Simulation summary

With AM05, we obtain for A-type lanthana a cell volume V of 80.73 Å³, a number of atoms in the cell of 5 and a volume per atom of 16.15 Å³.
With rVV10, we obtain for S₆SeSn₄Te in Pm a unit-cell volume (12 atoms) of 307.3 Å³.